First-principles data

formula, symmetry, theory, N(EF) [per eV per atom]
ordered Y2Ga0.5Al0.5, C2/c, DFT-r2SCAN, 0.84
Mn3Pd12Al, P4/mmm, DFT-r2SCAN, 0.86
UBi, R-3m, r2SCAN+rVV10, 0.19
SrMnAs2, P4/nmm, DFT-r2SCAN, 0.17